r²SCAN+rVV10 predicts that a MoSTe/GaSe van der Waals heterostructure has an interfacial binding energy (E$_{b}$) of 14.7 meV Å⁻², an interlayer separation of 3.71 Å and an interface dipole barrier of -0.0551 eV. PBEsol gives a neutral vacancy on the Au sublattice ($\mathrm{V_{Au}}$) in HfAuZn$_{4}$ [P6/mmm] (36-atom cell, from the pure elements) a formation energy E$_{f}$ of 1.91 eV. HSE06 predicts that Pb$_{2}$CdTe$_{3}$ (11$\bar{2}$0) [P$\bar{3}$m1] (11.1 Å film) has a mean nearest-neighbour distance of 2.955 Å, a slab thickness d between the centres of the outermost atoms of 9.355 Å and a minimum interatomic distance of 2.764 Å. r²SCAN on a learned potential's paths gives La migration by the interstitial mechanism in La5ScZn4 [P4/mmm] (path: the easiest) a migration barrier E$_{m}$ of 0.24 eV. r²SCAN+SOC predicts that hole carriers in La$_{2}$OTe$_{2}$ [Ibam] (remark: The undoped crystal's own electrons and holes change the coefficient by 10 μV/K or more up to 10¹⁸ per cm³ at 600 K and up to 10¹⁹ at 900 K, and the second set's often at heavier doping and lower temperature too. Those values, of which some even have their sign reversed, hang on the gap, and on giving electrons and holes the same relaxation time. r2SCAN usually makes a gap too narrow. HSE06 gives these bands a gap of 0.59 eV) has a Seebeck coefficient α for a doping density of 1e+18/cm³ at 900 K of -15 μV/K, a Seebeck coefficient α for a doping density of 1e+19/cm³ at 900 K of 229 μV/K, a Seebeck coefficient α for a doping density of 1e+20/cm³ at 900 K of 193 μV/K and a Seebeck coefficient α for a doping density of 1e+21/cm³ at 900 K of 80 μV/K. r²SCAN+rVV10 with HSE06 band edges gives Li on Mg's site in Mg2HgSe3 [Cc] (site 4a at 0.0 0.25 0.5) a no. of unpaired e⁻ (charge +1) of 0.00, a no. of unpaired e⁻ (charge 0) of 1 and a no. of unpaired e⁻ (charge -1) of 0.00. r2SCAN gives Hf$_{4}$TiC$_{5}$ [R$\bar{3}$m] an enthalpy of formation of -1.04 eV per atom. r2SCAN gives CaCo3Rh3As4 [P-6m2] an average Bader volume of Ca of 12.2 Å3, an average Bader volume of Co of 11.2 Å3, an average Bader volume of Rh of 17.0 Å3 and an average Bader volume of As of 16.4 Å3.